First-principles data

Q: What does r2SCAN give for Mg3Cu2S4 (#137)?
A: The volume of the unit cell (Z = 2) is 356.2 Å³.